DFT results

r2SCAN gives PdP2 [No. 15] a volume of the unit cell of 202.6 Å³ and a number of atoms in the cell of 12.
PET-OMat-S (machine-learned potential) gives Cu2YBiO6 [R3] a cell volume (hexagonal axes, Z = 3) of 351.4 Å³.
r²SCAN+rVV10 gives 2H-LiNbS2 [P63/mmc] a unit cell volume of 125.8 Å³ and a number of formula units Z of 2.
PBE predicts that wurtzite InN [No. 186] has a unit cell volume (4 atoms) of 63.87 Å³.
r²SCAN+rVV10 gives InScS3 [No. 148] a volume of the conventional unit cell (hexagonal axes) of 644.1 Å³ and a number of formula units Z of 6.
r²SCAN+D3(BJ)-ATM predicts that Ti3Ir [Fm-3m] (remark: not the ground state) has a volume of the unit cell of 248.4 Å³ and a number of atoms in the cell of 16.
r2SCAN predicts that Nb4CN2 [I4/mmm] has a unit cell volume of 170.4 Å³ and a number of formula units Z of 2.
r²SCAN+U gives CuGd3O6 [No. 206] a cell volume V (80 atoms) of 1145 Å³.
PBE gives Ti2PbCaO5S [No. 38] a unit cell volume of 302.9 Å³ and a number of atoms in the cell of 20.
PBEsol gives Sc4YMg [No. 123] a unit cell volume (Z = 1) of 147.5 Å³.
r2SCAN gives KTaO3 [P4mm] a volume of the unit cell of 63.81 Å³ and a number of formula units Z of 1.
PBEsol predicts that Ag2CaGeSi [No. 107] has a volume of the conventional unit cell of 191.5 Å³ and a number of atoms in the cell of 10.
PBEsol gives TiNiCuAl [F-43m] a unit cell volume (16 atoms) of 204.3 Å³.
r²SCAN+U+rVV10 predicts that V2BrClF4 [No. 10] has a cell volume of 280.0 Å³ and a number of atoms in the cell of 16.
SevenNet-0 (machine-learned potential) predicts that PdPtCo2 [No. 123] has a unit cell volume (4 atoms) of 53.94 Å³.
rVV10 predicts that C26H12Cl4GaTe14 [No. 11] has a cell volume (114 atoms) of 2186 Å³.